Computed values

- La₃Ni in No. 62: PBE0 volume of the conventional unit cell (Z = 4) 496.6 Å³, volume per atom 31.04 Å³